Simulation summary

tetragonal NiPd₂Zn₃(1 0 0) (space group P4/mmm, tetragonal), terminated by 3 Zn, with NiPd₂ beneath; r²SCAN; electron work function: 3.44 eV
ScNbN2 (space group P4/mmm), (110) surface; r2SCAN+rVV10; electron work function: 2.40 eV
PtAl4Ge (space group P4/mmm), (101) surface, 6.9 Å film; r²SCAN; electron work function: 3.89 eV
orthorhombic AgInSbS₄(0 1 1) (space group Imma, orthorhombic), terminated by a half-occupied layer of In, with Ag beneath; r²SCAN; electron work function: 5.25 eV
MgCu2-type GdAl₂(1 1 1), terminated by 3 Al, with Gd beneath; r²SCAN; electron work function: 4.48 eV
rhombohedral Pd₃Te₂(101̄1) (space group R32, rhombohedral), PdTe-terminated, with Pd beneath; r²SCAN; electron work function: 4.72 eV
Ca3IrZn2 (space group Pnma), (101) surface; GGA-PBEsol; electron work function: 2.69 eV
monoclinic PtCuZn₃(0 0 1) (space group C2/c, monoclinic), 4.3 Å film; GGA-PBEsol; electron work function: 4.65 eV